With r²SCAN+SOC, we obtain for electron transport in ZnC4N2H4I2 (space group P2_1/m) a Seebeck coefficient S at T = 300 K and doping concentration 1e+18 cm⁻³ of -677 μV/K, a Seebeck coefficient S at T = 300 K and doping concentration 1e+19 cm⁻³ of -479 μV/K, a Seebeck coefficient S at T = 300 K and doping concentration 1e+20 cm⁻³ of -284 μV/K and a Seebeck coefficient S at T = 300 K and doping concentration 1e+21 cm⁻³ of -102 μV/K.
Calculations on holes in the valence band of cubic GeTe (space group Fm-3m) with r²SCAN+SOC (remark: The undoped crystal's own electrons and holes change the coefficient by 10 μV/K or more up to 10¹⁸ per cm³ at 300 K, up to 10¹⁹ at 600 K and up to 10²⁰ at 900 K, and the second set's often at heavier doping and lower temperature too. Those values hang on the gap, and on giving electrons and holes the same relaxation time. r2SCAN can close a real gap. HSE06 gives these bands a gap of 0.29 eV) yield a Seebeck coefficient S at T = 300 K and doping concentration 1e+18 cm⁻³ of 114 μV/K, a Seebeck coefficient S at T = 300 K and doping concentration 1e+19 cm⁻³ of 140 μV/K, a Seebeck coefficient S at T = 300 K and doping concentration 1e+20 cm⁻³ of 111 μV/K and a Seebeck coefficient S at T = 300 K and doping concentration 1e+21 cm⁻³ of 34 μV/K.
Calculations on holes in the valence band of LaTiTaO6 (space group C2) with r²SCAN+SOC yield a Seebeck coefficient S at T = 300 K and doping concentration 1e+18 cm⁻³ of 693 μV/K, a Seebeck coefficient S at T = 300 K and doping concentration 1e+19 cm⁻³ of 495 μV/K, a Seebeck coefficient S at T = 300 K and doping concentration 1e+20 cm⁻³ of 302 μV/K and a Seebeck coefficient S at T = 300 K and doping concentration 1e+21 cm⁻³ of 133 μV/K.
Calculations on electrons in CdZnTe2 (space group Cm) with r²SCAN+SOC yield a Seebeck coefficient S at T = 300 K and doping concentration 1e+18 cm⁻³ of -206 μV/K and a Seebeck coefficient S at T = 300 K and doping concentration 1e+19 cm⁻³ of -68 μV/K.
Calculations on holes in the valence band of Cu3VSeS3 (space group R3m) with HSE06+SOC yield a Seebeck coefficient S at T = 300 K and doping concentration 1e+18 cm⁻³ of 501 μV/K, a Seebeck coefficient S at T = 300 K and doping concentration 1e+19 cm⁻³ of 312 μV/K, a Seebeck coefficient S at T = 300 K and doping concentration 1e+20 cm⁻³ of 166 μV/K and a Seebeck coefficient S at T = 300 K and doping concentration 1e+21 cm⁻³ of 69 μV/K.
With r²SCAN+SOC, we obtain for electron transport in half-Heusler YNiBi (remark: The undoped crystal's own electrons and holes change the coefficient by 10 μV/K or more up to 10¹⁸ per cm³ at 300 K, up to 10²⁰ at 600 K and up to 10²⁰ at 900 K, and the second set's often at heavier doping and lower temperature too. Those values, of which some even have their sign reversed, hang on the gap, and on giving electrons and holes the same relaxation time. HSE06 gives these bands a gap of 0.17 eV) a Seebeck coefficient S at T = 300 K and doping concentration 1e+18 cm⁻³ of -263 μV/K, a Seebeck coefficient S at T = 300 K and doping concentration 1e+19 cm⁻³ of -415 μV/K, a Seebeck coefficient S at T = 300 K and doping concentration 1e+20 cm⁻³ of -225 μV/K and a Seebeck coefficient S at T = 300 K and doping concentration 1e+21 cm⁻³ of -61 μV/K.
Calculations on holes in the valence band of CuAu-ordered CuInTe2 with HSE06+SOC yield a Seebeck coefficient S at T = 300 K and doping concentration 1e+18 cm⁻³ of 417 μV/K, a Seebeck coefficient S at T = 300 K and doping concentration 1e+19 cm⁻³ of 235 μV/K, a Seebeck coefficient S at T = 300 K and doping concentration 1e+20 cm⁻³ of 91 μV/K and a Seebeck coefficient S at T = 300 K and doping concentration 1e+21 cm⁻³ of 28 μV/K.
With HSE06+SOC, we obtain for electrons in BaGaTaO5 (space group C2/c) a Seebeck coefficient S at T = 300 K and doping concentration 1e+18 cm⁻³ of -464 μV/K, a Seebeck coefficient S at T = 300 K and doping concentration 1e+19 cm⁻³ of -270 μV/K, a Seebeck coefficient S at T = 300 K and doping concentration 1e+20 cm⁻³ of -110 μV/K and a Seebeck coefficient S at T = 300 K and doping concentration 1e+21 cm⁻³ of -56 μV/K.
Calculations on holes in BiInTe3 (space group P21/m) with HSE06+SOC yield a Seebeck coefficient S at T = 300 K and doping concentration 1e+18 cm⁻³ of 478 μV/K, a Seebeck coefficient S at T = 300 K and doping concentration 1e+19 cm⁻³ of 339 μV/K, a Seebeck coefficient S at T = 300 K and doping concentration 1e+20 cm⁻³ of 166 μV/K and a Seebeck coefficient S at T = 300 K and doping concentration 1e+21 cm⁻³ of 42 μV/K.
Calculations on electron transport in Cs3(B12H12)Cl (space group R-3m) with r²SCAN+SOC yield a Seebeck coefficient S at T = 300 K and doping concentration 1e+18 cm⁻³ of -389 μV/K, a Seebeck coefficient S at T = 300 K and doping concentration 1e+19 cm⁻³ of -200 μV/K, a Seebeck coefficient S at T = 300 K and doping concentration 1e+20 cm⁻³ of -81 μV/K and a Seebeck coefficient S at T = 300 K and doping concentration 1e+21 cm⁻³ of -33 μV/K.
With r²SCAN+SOC, we obtain for holes in KCa(CO3)F (space group P-6m2) a Seebeck coefficient S at T = 300 K and doping concentration 1e+18 cm⁻³ of 646 μV/K, a Seebeck coefficient S at T = 300 K and doping concentration 1e+19 cm⁻³ of 447 μV/K, a Seebeck coefficient S at T = 300 K and doping concentration 1e+20 cm⁻³ of 249 μV/K and a Seebeck coefficient S at T = 300 K and doping concentration 1e+21 cm⁻³ of 67 μV/K.
Calculations on holes in the valence band of β-BaZn2P2 with HSE06+SOC yield a Seebeck coefficient S at T = 300 K and doping concentration 1e+18 cm⁻³ of 395 μV/K, a Seebeck coefficient S at T = 300 K and doping concentration 1e+19 cm⁻³ of 208 μV/K, a Seebeck coefficient S at T = 300 K and doping concentration 1e+20 cm⁻³ of 76 μV/K and a Seebeck coefficient S at T = 300 K and doping concentration 1e+21 cm⁻³ of 49 μV/K.
Calculations on holes in YP5 (space group P21/m) with HSE06+SOC yield a Seebeck coefficient S at T = 300 K and doping concentration 1e+18 cm⁻³ of 450 μV/K, a Seebeck coefficient S at T = 300 K and doping concentration 1e+19 cm⁻³ of 257 μV/K, a Seebeck coefficient S at T = 300 K and doping concentration 1e+20 cm⁻³ of 99 μV/K and a Seebeck coefficient S at T = 300 K and doping concentration 1e+21 cm⁻³ of 49 μV/K.
With HSE06+SOC, we obtain for electron transport in AgAlGeS4 (space group I-4) a Seebeck coefficient S at T = 300 K and doping concentration 1e+18 cm⁻³ of -548 μV/K, a Seebeck coefficient S at T = 300 K and doping concentration 1e+19 cm⁻³ of -363 μV/K, a Seebeck coefficient S at T = 300 K and doping concentration 1e+20 cm⁻³ of -222 μV/K and a Seebeck coefficient S at T = 300 K and doping concentration 1e+21 cm⁻³ of -97 μV/K.
Calculations on holes in the valence band of CsB3O5 (space group P2_12_12_1) with HSE06+SOC (remark: The holes are so heavy that they may hop rather than move in bands, which the calculation assumes) yield a Seebeck coefficient S at T = 300 K and doping concentration 1e+18 cm⁻³ of 760 μV/K, a Seebeck coefficient S at T = 300 K and doping concentration 1e+19 cm⁻³ of 562 μV/K, a Seebeck coefficient S at T = 300 K and doping concentration 1e+20 cm⁻³ of 364 μV/K and a Seebeck coefficient S at T = 300 K and doping concentration 1e+21 cm⁻³ of 170 μV/K.
With r²SCAN+SOC, we obtain for electron transport in Cs2PbO3 (space group Cmcm) a Seebeck coefficient S at T = 300 K and doping concentration 1e+18 cm⁻³ of -412 μV/K, a Seebeck coefficient S at T = 300 K and doping concentration 1e+19 cm⁻³ of -221 μV/K, a Seebeck coefficient S at T = 300 K and doping concentration 1e+20 cm⁻³ of -74 μV/K and a Seebeck coefficient S at T = 300 K and doping concentration 1e+21 cm⁻³ of -22 μV/K.